DFT results

| crystal | space group | system | method | remark | barrier to splitting adsorbed N2 in RPBE [eV] |
|---|---|---|---|---|---|
| Y3GaTe2 | C2/m | (131) surface | RPBE | on (131), next to Ga and Y | 1.12 |